Simulation summary

With r2SCAN, we obtain for Ti5Ge3N [P6_3/mcm] an interband ε2 (3 eV) of 17 and an interband ε2 (5 eV) of 12.

With r2SCAN, we obtain for AuAgCuPt [P4mm] an interband ε2 (3 eV) of 8.9 and an interband ε2 (5 eV) of 4.8.

Calculations on Pd9Sc2Sb [P4/mmm] with r2SCAN yield an interband ε2 (3 eV) of 15 and an interband ε2 (5 eV) of 7.7.

With r2SCAN, we obtain for Ga3Ba2Si2 [C2/m] an interband ε2 (3 eV) of 16 and an interband ε2 (5 eV) of 6.1.

Calculations on AgLa2Se [Cmcm] with r²SCAN+rVV10 yield an interband ε2 (0.5 eV) of 67, an interband ε2 (0.75 eV) of 38, an interband ε2 (1 eV) of 24, an interband ε2 (1.25 eV) of 17, an interband ε2 (1.5 eV) of 11 and an interband ε2 (2 eV) of 6.3.

With r2SCAN, we obtain for GaNi2 [C2/m] an interband ε2 (3 eV) of 8.9 and an interband ε2 (5 eV) of 11.

Calculations on Cu2CeLaGe2 [P-3m1] with r2SCAN yield an interband ε2 (3 eV) of 12 and an interband ε2 (5 eV) of 10.

With r2SCAN, we obtain for MgLaCa2 [P4mm] an interband ε2 (3 eV) of 5.0 and an interband ε2 (5 eV) of 2.7.